Task: estimate the r²SCANh result for Y3CuSiS7 (No. 173).
Answer: magnetic moment 0.00 μB/formula unit

Q: What does r²SCAN give for V3ON3 (No. 82)?
A: The magnetic moment is 0.00 μB/formula unit.

Task: estimate the HSE06+D3 result for Hg3S2I2 (No. 199).
Answer: magnetic moment 0.00 μB/formula unit

Q: What does r²SCAN+rVV10 give for ThMoSi (P4/nmm)?
A: The magnetic moment is 0.00 μB/formula unit.

Q: What does r²SCAN give for Ni5Pt (No. 8)?
A: The magnetic moment is 4.09 μB/formula unit.

Task: estimate the HSE result for NiNbGe2 (No. 129) (remark: other calculations of this phase find no net moment).
Answer: magnetic moment 0.71 μB/formula unit

Task: estimate the r²SCAN result for Zn3Sc2N4 (No. 166).
Answer: magnetic moment 0.00 μB/formula unit

Q: What does r²SCAN+rVV10 give for Fe4TeSe3 (No. 38)?
A: The magnetic moment is 0.00 μB/formula unit.

Task: estimate the HSE result for Cu3ScS3 (No. 11).
Answer: magnetic moment 0.00 μB/formula unit

Q: What does GGA-PBEsol give for LuMn4Cu3O12 (No. 204)?
A: The magnetic moment is 9.17 μB/formula unit.

Task: estimate the LDA result for CaCrF6 (No. 148).
Answer: magnetic moment 2.0 μB/formula unit

Q: What does r²SCAN+rVV10 give for MnThTe3 (No. 63)?
A: The magnetic moment is 0.00 μB/formula unit.

Q: What does GGA-PBEsol give for Ca3Ir4Ge4 (No. 217)?
A: The magnetic moment is 0.00 μB/formula unit.

Q: What does revTPSS give for Mn2SiO4 (No. 62) (remark: in its own antiferromagnetic order)?
A: The magnetic moment is 0.00 μB/formula unit.

Q: What does GGA-PBEsol give for Cd2MnO3 (No. 164) (remark: another spin order may be lower)?
A: The magnetic moment is 4.88 μB/formula unit.

Q: What does r²SCAN give for CdTi4(AsO4)6 (No. 14)?
A: The magnetic moment is 0.00 μB/formula unit.